Sr3SnS (Pnma) by PBE => magnetic moment 0.00 μB per formula unit
FTbTe (P4/nmm, tetragonal) by MS-B86bl (remark: another spin order may be lower) => magnetic moment 5.97 μB per formula unit
Be3Na2S4 (P-4m2, tetragonal) by r²SCAN => magnetic moment 0.00 μB per formula unit
CLu3Tl (Pm-3m, cubic) by r²SCAN => magnetic moment 0.00 μB per formula unit
CsF6KNp (P-31c, trigonal) by r²SCAN+U => magnetic moment 3.00 μB per formula unit
Nb5Bi (Cmmm) by r²SCAN => magnetic moment 0.00 μB per formula unit
B5CSr (P4mm, tetragonal) by r²SCAN => magnetic moment 0.00 μB per formula unit
Ca15Cu16CrO32 (C2/m) by r²SCAN+U (remark: the magnetic order is undecided) => magnetic moment 3.00 μB per formula unit
Ca5P12Ru19 (P-62m, hexagonal) by r²SCAN (remark: the magnetic order is undecided) => magnetic moment 0.51 μB per formula unit
As2I9Sc (P1, triclinic) by r²SCAN+rVV10 => magnetic moment 0.00 μB per formula unit
Al2CsI7 (Pnma, orthorhombic) by r²SCAN => magnetic moment 0.00 μB per formula unit
AcAuN (P21/c, monoclinic) by r²SCAN+rVV10 => magnetic moment 0.00 μB per formula unit